Simulation summary

Formula	Symmetry	Functional	Remark	Result
fluorite-type PtGa2	-	PBEsol	-	unit cell volume (12 atoms) 207.7 Å³; volume per atom 17.31 Å³
AgCuAl6	Fm-3m	LDA	-	unit-cell volume 485.1 Å³; number of formula units Z 4
Ca2ZnAl3	R-3m	r2SCAN	-	unit cell volume (hexagonal axes, Z = 3) 372.8 Å³; volume per atom 20.71 Å³
Li2TlBiO4	I-42m	r²SCAN+D4	-	unit cell volume 206.9 Å³; number of atoms in the cell 16
TaSb2N3	P4/mmm	PBEsol	-	conventional cell volume 85.72 Å³; number of atoms in the cell 6; volume per atom 14.29 Å³
In3GaN4	Cm	r2SCAN	-	volume of the conventional unit cell 231.5 Å³; number of formula units Z 2
LaYCu2O2Se2	P4mm	r2SCAN	-	cell volume 138.1 Å³; number of atoms in the cell 8
InGa4AlAs6	P3m1	r2SCAN	-	volume of the unit cell (12 atoms) 284.7 Å³; volume per atom 23.72 Å³
LiBiS3	R-3c	SevenNet-l3i5 (machine-learned potential)	doubtful: it relaxed to a cell whose proportions differ from the given one's by over 8%	unit-cell volume (hexagonal axes) 678.0 Å³; number of formula units Z 6
Mg5V3O8	Cmcm	r²SCAN+U	-	volume of the unit cell (64 atoms) 615.7 Å³
TaMo2B6	P6/mmm	PBEsol	-	unit cell volume 79.03 Å³; number of atoms in the cell 9
MgZn6O7	C2/m	MACE-MPA-0 (machine-learned potential)	-	conventional cell volume (28 atoms) 283.2 Å³
NiGaAs	F-43m	r²SCAN+rVV10	-	volume of the unit cell (12 atoms) 181.4 Å³; volume per atom 15.12 Å³
Ba3GeO5	I4/mcm	rigid-ion Morse (force field)	-	unit cell volume 635.0 Å³; number of atoms in the cell 36
Li2SiF6	P-31m	vdW-DF2	-	cell volume 85.54 Å³; number of formula units Z 1
HfVO4	R-3m	PET-OMat-S (machine-learned potential)	-	unit cell volume (hexagonal axes, 18 atoms) 181.7 Å³; volume per atom 10.09 Å³